First-principles data

DFT (r2SCAN) predicts that NbPt8Zn2 (C2/m) has an unscreened Drude plasma frequency ħω_p of 3.08 eV, a lowest principal unscreened plasma frequency of 2.76 eV, a solar-weighted absorptance of an optically thick sample of 37 %, a visible transmittance T_vis at a film thickness of 10 nm of 13 %, a width of the photon-energy range with hyperbolic dispersion of 0.00 eV and an interband ε2 averaged over 800–2500 nm of 52.

Boltzmann equation in the hybrid HSE06 gives CaGa4O7 (C2/c) (temperature: 300) an average lattice thermal conductivity at 300 K from the Boltzmann transport equation (HSE06) of 8.44 W/(m·K), a lowest directional lattice thermal conductivity at 300 K from the Boltzmann transport equation with HSE06 of 7.12 W/(m·K), a κL,max/κL,min at 300 K (HSE06, BTE) of 1.54, an average phonon linewidth-to-frequency ratio at 300 K from the Boltzmann transport equation with HSE06 of 1.19 % and a fractional contribution of the wave-like channel to κph at T = 300 K (BTE, HSE06 force constants) of 5.40 %.

PET-OMAD-S (machine-learned potential) gives Ru2CuAl6 (P-3m1) a volume of 16.2 Å3/atom.

DFT (r2SCAN) predicts that Sc6Ag3Zn (P21/m) has a shortest Sc–Ag bond length of 2.76 Å and a shortest Sc–Zn bond length of 2.76 Å.

rVV10 gives a free-standing 2D crystal of SnHgSe2 (two monolayers in the same orientation, selenium above selenium) an adhesion energy between the two layers of 0.250 J m⁻².

rVV10 gives a free-standing 2D crystal of PoHgSe2 (C2/m) (1-layer slab) a cleavage energy Ecl of 0.57 J m⁻².

DFT (r2SCAN) gives LuRuGe (Pnma) an interband imaginary permittivity ε″ at 3 eV of 13 and an interband imaginary permittivity ε″ at 5 eV of 8.3.

DFT (r2SCAN) predicts that YPd4Ga8 (I4/mmm) has a real permittivity ε′ at 633 nm of -4.9 and an ε″(633 nm) of 28.

r²SCAN+rVV10 with HSE06 band edges predicts that Al(001) on a LaScO3(100) substrate has an electron injection barrier of 1.98 eV.

hybrid DFT (HSE06) predicts that tellurium-site iodine in PtSnTe (Pca21) (remark: further charges may be stable) has a (+/0) donor level above the valence band of 0.17 eV and a (+/0) donor level below the conduction band of 0.00 eV.

r²SCAN+U gives KAlVF6 (Imma) a convex hull distance ΔE_hull of 7 meV atom⁻¹ and a crystal density of 3.06 g/cm^3.

DFT (r2SCAN) predicts that MnZrSe3 (C2/m) has an average self-force constant of Mn of 53 N/m, an average self-force constant of Zr of 123 N/m and an average self-force constant of Se of 98 N/m.

DFT (r2SCAN) predicts that Ba3ZnON2 (P4/mmm) (remark: without LO-TO splitting) has a highest phonon wavenumber at q = 0 (without LO–TO splitting) of 650 cm⁻¹.

DFT (r2SCAN) gives LiCe3Pa3S8 (R-3m) a magnetic moment on the cerium atom of 0.96 μ_B and a magnetic moment on the protactinium atom of 0.90 μ_B.

HSE06+D3 predicts that AuGaS2 (Ibam) has a formation enthalpy of -0.52 eV atom⁻¹.

r²SCAN+rVV10 predicts that Rb3LaU2S6 (C2/m) has an average Bader charge of Rb of 0.79 e, an average Bader charge of La of 1.88 e, an average Bader charge of U of 1.94 e and an average Bader charge of S of -1.36 e.

DFT (r2SCAN) gives YCo2Si2 (I4/mmm) a single-crystal elastic constant C11 of 288 GPa, a single-crystal elastic constant C12 of 98.2 GPa, a single-crystal elastic constant C13 of 99.5 GPa, a single-crystal elastic constant C33 of 247 GPa, a single-crystal elastic constant C44 of 124 GPa and a single-crystal elastic constant C66 of 132 GPa.

DFT (r2SCAN) predicts that ScZr2Ga6 (P6/mmm) has a modulus of rigidity of 65.6 GPa, an E-modulus of 163 GPa, a Poisson's ratio of 0.24, a crystal density of 6.68 g/cm^3, a bulk modulus of 101 GPa and a universal anisotropic index of 0.44.

DFT (r2SCAN) gives MgMnN2 (R-3m) a modulus of rigidity of 173 GPa, an E-modulus of 411 GPa, a Poisson's ratio of 0.19, a crystal density of 4.92 g/cm^3, a bulk modulus of 218 GPa and a universal anisotropic index of 0.03.

hybrid DFT (HSE06) gives Cs2RbRuO4 (C2) a calculated bandgap of 2.23 eV.

r²SCAN+rVV10 gives NaYbP2S6 (P-1) an EFG Vzz (Na) of 0.96 ×10²¹ V/m², an asymmetry parameter η of the Na EFG tensor of 0.27, a magnitude of CQ(Na) of 2.43 MHz and a highest pure quadrupole resonance frequency of sodium of 1.23 MHz.

r²SCAN+rVV10 gives V2O5 (P21/c) a shortest V–O bond length of 1.58 Å.

DFT (r2SCAN) gives the (210) Cd6GeO8 surface (Fm-3m) a surface energy of 1.09 J m⁻².

DFT (r2SCAN) predicts that the (111) ZrRu3C surface (Pm-3m) (outermost layer C, subsurface ZrRu3 and, on the other side, outermost layer ZrRu3, subsurface C) has an average surface formation energy of 2.71 J m⁻² and a mean surface stress (fxx + fyy)/2 (tension positive) of 1.8 N/m.